Task: estimate the DFT-HSE06 result for Ga₂Ca₃S₆ (No. 166).
Answer: calculated Eg 1.73 eV

Task: estimate the r2SCAN+rVV10 result for C₁₆H₂₀O₂P₂ (No. 14).
Answer: energy above the convex hull 187 meV atom⁻¹, E_coh 4.70 eV/atom and D_calc 1.36 g/cm3